LDA predicts that IrGaGe$_2$ (110) (Cmcm) (10.7 Å thick film) has a work function of 4.68 eV.